First-principles data

C2 Ge1 Si2 [R3m] / GFN1-xTB (tight binding) (remark: doubtful: it relaxed to a cell whose proportions differ from the given one's by over 8%) / volume of the conventional unit cell (hexagonal axes, Z = 6): 417.6 Å³ / volume per atom: 13.92 Å³
TiNi3-type ThPd₃ [P6₃/mmc] / r2SCAN / volume of the conventional unit cell (Z = 4): 296.3 Å³
Cs2 Li2 Se1 Te1 [P4mm] / r2SCAN / volume of the conventional unit cell: 193.4 Å³ / number of atoms in the cell: 6
Ag2 Hg1 S2 Se2 Sn1 [P1] / r2SCAN+rVV10 / volume of the conventional unit cell (Z = 1): 203.8 Å³
Au1 Nd2 Si2 Zn1 [P-6m2] / SevenNet-0 (machine-learned potential) / volume of the conventional unit cell: 131.2 Å³ / number of atoms in the cell: 6
Hg17Te2 [Pm] / r2SCAN+rVV10 / volume of the conventional unit cell: 506.5 Å³ / number of formula units Z: 1
Cu3 Ga3 P8 S4 Si5 [P1] / HSE06 / volume of the conventional unit cell: 435.4 Å³ / number of formula units Z: 1 / volume per atom: 18.93 Å³
Au8 Ge3 Pb1 [P-4m2] / SevenNet-l3i5 (machine-learned potential) / volume of the conventional unit cell (12 atoms): 254.1 Å³